compound	symmetry	theory	result
arsenic trichloride	P2_12_12_1	HSE06+D3	unit cell volume 447.8 Å³; number of atoms in the cell 16; volume per atom 27.99 Å³
manganese sulfide	P6_3/mmc	r2SCAN+U	unit cell volume 70.92 Å³; number of atoms in the cell 4
Fe9AlGa2	P-3m1	DFT (PBEsol)	unit cell volume 139.9 Å³; number of formula units Z 1
Ba4SO3	Cmce	HSE06 hybrid DFT	unit cell volume 761.3 Å³; number of atoms in the cell 32; volume per atom 23.79 Å³
silica	I4_1/amd	MACE-MPA-0 (machine-learned potential)	unit cell volume (12 atoms) 107.3 Å³
ZrCoGe	P4/nmm	r2SCAN meta-GGA	unit cell volume 95.64 Å³; number of atoms in the cell 6
Ge2WO5	Cc	r2SCAN meta-GGA	unit cell volume 524.2 Å³; number of atoms in the cell 32
anatase-type zirconia	-	rigid-ion Morse (force field)	unit cell volume 171.0 Å³; number of atoms in the cell 12; volume per atom 14.25 Å³